When Ge₄Si₃Sn (P4̄3m) is calculated with DFT-PBEsol, the cell volume V is 187.1 Å³ and the number of formula units Z is 1.
We ran PET-OMAD-S (machine-learned potential) on WC-type molybdenum mononitride (P6̄m2) and found that its cell volume V is 19.79 Å³ and its number of atoms in the cell is 2.
We ran DFT-PBEsol on Sr2RuN2 (I4/mmm) and found that its cell volume V (Z = 2) is 186.0 Å³ and its volume per atom is 18.60 Å³.
We ran PET-OMAD-S (machine-learned potential) on Ba2ZrTiO6 (P4mm) and found that its cell volume V is 137.3 Å³, its number of formula units Z is 1 and its volume per atom is 13.73 Å³.
We ran DFT-PBE on AlGa₇N₂Sb₆ (R3m) and found that its cell volume V (hexagonal axes) is 1208 Å³ and its number of formula units Z is 3.
When AsPSn₂ (R3̄m) is calculated with DFT-r2SCAN, the cell volume V (hexagonal axes) is 270.7 Å³, the number of atoms in the cell is 12 and the volume per atom is 22.56 Å³.
We ran DFT-PBEsol on BiGa₄Sb₃ (Pm) and found that its cell volume V is 234.2 Å³ and its number of formula units Z is 1.
We ran DFT-r2SCAN on ZnPd3Se4 (P-43n) and found that its cell volume V (Z = 2) is 319.2 Å³ and its volume per atom is 19.95 Å³.
When BHf₄P₃ (Pm3̄m) is calculated with revTPSS, the cell volume V (8 atoms) is 133.2 Å³.
When HfInIrMg (F4̄3m) is calculated with DFT-PBEsol, the cell volume V is 278.3 Å³ and the number of atoms in the cell is 16.
When SrLaN (P4/nmm) is calculated with optB88-vdW, the cell volume V (Z = 2) is 175.8 Å³ and the volume per atom is 29.29 Å³.
We ran DFT-r2SCAN on BaFeLaO₆Ru (P4̄2c) and found that its cell volume V is 251.9 Å³ and its number of formula units Z is 2.
When MnPd₂Pt₉ (P4/mmm) is calculated with DFT-r2SCAN, the cell volume V is 181.2 Å³ and the number of formula units Z is 1.
When rock-salt ZrC (Fm-3m) is calculated with DFT-r2SCAN, the cell volume V is 104.6 Å³ and the number of formula units Z is 4.
We ran DFT-r2SCAN on HfRh₃Sc₂ (Cmmm) and found that its cell volume V (12 atoms) is 202.2 Å³ and its volume per atom is 16.85 Å³.
When Cd₃S₅SeZn₃ (P3m1) is calculated with PET-OMat-S (machine-learned potential), the cell volume V is 284.1 Å³ and the number of formula units Z is 1.
We ran DFT-r2SCAN on LuAP (Pnma) and found that its cell volume V (Z = 4) is 198.4 Å³ and its volume per atom is 9.920 Å³.
When PdGe2 (Pnnm) is calculated with DFT-PBEsol, the cell volume V is 103.5 Å³ and the number of formula units Z is 2.
We ran DFT (LDA) on pseudobrookite-type magnesium dititanate and found that its cell volume V (32 atoms) is 352.3 Å³.
We ran MACE-MPA-0 (machine-learned potential) on Cl₆Cs₂KLu (Fm3̄m) and found that its cell volume V is 1419 Å³ and its number of formula units Z is 4.
When AsCuOSr₂ (P2₁/m) is calculated with DFT-HSE06, the cell volume V is 213.2 Å³ and the number of formula units Z is 2.
When MgZn2P2 (P-3m1) is calculated with MACE-MPA-0 (machine-learned potential), the cell volume V is 89.50 Å³ and the number of atoms in the cell is 5.
We ran DFT (LDA) on GeSi₃Sn₂ (Imm2) and found that its cell volume V (12 atoms) is 290.0 Å³.
When MgO₂Zn (Pna2₁) is calculated with MACE-MPA-0+D3(BJ) (machine-learned potential), the cell volume V is 191.2 Å³, the number of formula units Z is 4 and the volume per atom is 11.95 Å³.